| Formula | Space group | Method | Energy above hull [meV/atom] | Cohesive energy [eV/atom] | States at Fermi level [per eV per atom] | Unenhanced Sommerfeld coefficient [mJ/(mol K²)] | Density [g/cm³] | Formation energy with spin-orbit coupling [eV/atom] |
|---|---|---|---|---|---|---|---|---|
| Au4Zn3 | R-3 | DFT (r2SCAN) | 15 | 2.78 | 0.24 | 3.99 | 14.62 | -0.201 |